Calculations on Sc2O3 (space group R-3) with rigid-ion Morse (force field) yield a unit cell volume (hexagonal axes) of 371.2 Å³, a number of formula units Z of 6 and a volume per atom of 12.37 Å³.
With r²SCAN+D3(BJ), we obtain for S2As2O9 (space group P21/c) a cell volume (Z = 4) of 717.3 Å³.
With GGA-PBEsol, we obtain for MgHf2Ir3 (space group P4/mmm, No. 123) a conventional cell volume of 98.48 Å³ and a number of atoms in the cell of 6.
With PET-OMat-S+D3(BJ) (machine-learned potential), we obtain for zinc-blende GaP a unit cell volume (8 atoms) of 161.4 Å³ and a volume per atom of 20.18 Å³.